Computed values

PET-OMat-S (machine-learned potential) run on AgAu3Sb (space group C2/c) finished: cell volume V (20 atoms) = 389.0 Å³
r²SCAN run on Heusler ScPd2Al finished: cell volume V = 255.2 Å³, number of formula units Z = 4, volume per atom = 15.95 Å³
PBEsol run on orthorhombic ZrNiSi (space group Imm2) finished: cell volume V (12 atoms) = 176.4 Å³
r²SCAN run on SiNF (space group P213) finished: cell volume V (12 atoms) = 118.6 Å³
r2SCAN+SOC run on monoclinic Ba3In2Ge4 (space group C2/m) finished: cell volume V = 527.1 Å³, number of formula units Z = 2, volume per atom = 29.28 Å³
r²SCAN run on rhombohedral Sc3Cu8Zn (space group R3m) finished: cell volume V (hexagonal axes, Z = 3) = 510.5 Å³
r2SCAN+D3(BJ) run on Nb3VTe8 (space group R-3m) (remark: not the ground state) finished: cell volume V (hexagonal axes, Z = 3) = 985.1 Å³
HSE06 run on tetragonal CaTl2GeSe4 (space group I-42m) finished: cell volume V = 463.9 Å³, number of formula units Z = 2
r2SCAN+rVV10 run on Cu2Ga2TeS3 (space group C2) finished: cell volume V = 324.8 Å³, number of atoms in the cell = 16, volume per atom = 20.30 Å³
HSE06 run on tetragonal BaZnCd6 (space group P4/mmm) finished: cell volume V (8 atoms) = 211.1 Å³
PBEsol run on 51R-SiC finished: cell volume V (hexagonal axes) = 1054 Å³, number of atoms in the cell = 102
r2SCAN+D3(BJ) run on Li3Ga3SSe5 (space group Cm) finished: cell volume V (Z = 2) = 529.5 Å³
r2SCAN+rVV10 run on Ni3TeSe (space group R3) finished: cell volume V (hexagonal axes, 15 atoms) = 238.7 Å³, volume per atom = 15.91 Å³
GFN1-xTB (tight binding) run on trigonal GeSi2 (space group P-3m1) finished: cell volume V (6 atoms) = 135.8 Å³
r²SCAN run on orthorhombic Th2PuP3 (space group Immm) finished: cell volume V (Z = 2) = 298.2 Å³, volume per atom = 24.85 Å³
r²SCAN run on monoclinic Ce5AcN6 (space group C2/m) finished: cell volume V = 410.9 Å³, number of atoms in the cell = 24, volume per atom = 17.12 Å³